First-principles data

formula; space group; method; plasma frequency [eV]; RMS Fermi velocity [×10⁵ m/s]; product of resistivity and mean free path [×10⁻¹⁶ Ω m²]; min. plasma freq. [eV]; maximum Drude plasma frequency [eV]; resistivity–mean free path product along the best axis [×10⁻¹⁶ Ω m²]
Hf2Se6Ta; C2/m; r²SCAN+rVV10; 2.69; 4.75; 34.1; 0.96; 3.58; 20.8